First-principles data

PET-OMat-S (machine-learned potential) predicts that AgPdCa (Imma, No. 74) has a unit-cell volume of 249.2 Å³ and a number of formula units Z of 4.

GGA-PBE gives CoCu (P-3m1) a unit-cell volume (4 atoms) of 45.72 Å³.

LDA predicts that InSbSe₂Te (R3m, No. 160) has a unit-cell volume (hexagonal axes, Z = 3) of 392.7 Å³.

revPBE gives rock-salt ZrN a unit-cell volume (8 atoms) of 97.40 Å³.

GGA-PBEsol gives Pd6Se (R-3m) a unit-cell volume (hexagonal axes) of 313.0 Å³, a number of formula units Z of 3 and a volume per atom of 14.90 Å³.

r²SCAN predicts that SrSe (R3m, No. 160) has a unit-cell volume (hexagonal axes) of 374.2 Å³, a number of atoms in the cell of 12 and a volume per atom of 31.18 Å³.

r2SCAN+rVV10 predicts that Hg₃Ca (P6₃/mmc, No. 194) has a unit-cell volume (8 atoms) of 190.5 Å³ and a volume per atom of 23.81 Å³.

HSE predicts that BiIr₂SbP₂ (P2₁, No. 4) has a unit-cell volume of 226.8 Å³ and a number of atoms in the cell of 12.

LDA gives Pt3Zn (I4/mmm) a unit-cell volume of 115.3 Å³ and a number of formula units Z of 2.

LDA predicts that AuAlS2 (I-42d) has a unit-cell volume of 318.4 Å³ and a number of atoms in the cell of 16.

r²SCAN predicts that Sc₂Ba₂P₂C (I4/mmm, No. 139) has a unit-cell volume (Z = 2) of 336.6 Å³ and a volume per atom of 24.04 Å³.

MACE-MPA-0 (machine-learned potential) gives AlGaK₂O₄ (I-4, No. 82) a unit-cell volume of 248.0 Å³, a number of formula units Z of 2 and a volume per atom of 15.50 Å³.

r²SCAN predicts that TaBO4 (I-4) has a unit-cell volume of 216.4 Å³ and a number of formula units Z of 2.

optB86b-vdW gives CrTaN₂ (P4/mmm, No. 123) a unit-cell volume (Z = 1) of 39.46 Å³.

SCAN+rVV10 gives SrPbSSe (R3m) a unit-cell volume (hexagonal axes) of 340.5 Å³ and a number of formula units Z of 3.

GGA-PBEsol gives Ga₃PAs₂ (Pmn2₁, No. 31) a unit-cell volume of 261.2 Å³, a number of formula units Z of 2 and a volume per atom of 21.76 Å³.

r²SCAN gives GaIn₂Sc₂N₅ (Immm, No. 71) a unit-cell volume of 230.7 Å³, a number of formula units Z of 2 and a volume per atom of 11.54 Å³.

GGA-PBEsol gives Cr4In (P-1) (remark: doubtful: it relaxed to a cell whose proportions differ from the given one's by over 8%) a unit-cell volume of 64.05 Å³ and a number of atoms in the cell of 5.

rVV10 predicts that MnTi₂Se₄S₂ (C2/m, No. 12) has a unit-cell volume (Z = 2) of 381.9 Å³.

MACE-MPA-0 (machine-learned potential) gives SrScO3 (Pm-3m) a unit-cell volume (Z = 1) of 70.23 Å³ and a volume per atom of 14.05 Å³.

GGA-PBEsol gives Al₅N₂AsSb₂ (R3m, No. 160) a unit-cell volume (hexagonal axes) of 554.2 Å³ and a number of formula units Z of 3.

MACE-MPA-0 (machine-learned potential) predicts that SnNa₂Cl₄I₂ (I4/mmm, No. 139) has a unit-cell volume (Z = 2) of 571.1 Å³.

r²SCAN gives Be₂Ta₄C₅ (P-3m1, No. 164) a unit-cell volume (22 atoms) of 219.6 Å³.

PET-MAD-S 1.6 (machine-learned potential) gives Ag₅CuAs₂S₈ (C2, No. 5) a unit-cell volume of 699.9 Å³, a number of atoms in the cell of 32 and a volume per atom of 21.87 Å³.

r2SCAN+rVV10 predicts that NaSi₃BO₈ (P-1, No. 2) has a unit-cell volume (26 atoms) of 293.8 Å³.

r2SCAN+rVV10 predicts that Na2PtPb (P63/mmc) has a unit-cell volume (Z = 2) of 180.6 Å³ and a volume per atom of 22.57 Å³.

r²SCAN predicts that PdAg₂Cl₄ (Cmce, No. 64) has a unit-cell volume of 661.1 Å³ and a number of atoms in the cell of 28.

r2SCAN+U gives WTi₂O₆ (Cmmm, No. 65) a unit-cell volume of 390.2 Å³ and a number of formula units Z of 4.

MACE-MPA-0 (machine-learned potential) gives Ga₂InNi₃Fe₃Nb₃ (Imm2, No. 44) a unit-cell volume (Z = 2) of 330.8 Å³.

r2SCAN+U+rVV10 gives VPO₄·H₂O (C2/c, No. 15) a unit-cell volume of 344.2 Å³, a number of formula units Z of 4 and a volume per atom of 9.560 Å³.

r²SCAN predicts that ZnAg₂SiO₄ (C222₁, No. 20) has a unit-cell volume (Z = 4) of 423.7 Å³ and a volume per atom of 13.24 Å³.

LAK predicts that AlLiO₂ (P4₁2₁2, No. 92) has a unit-cell volume (Z = 4) of 167.7 Å³.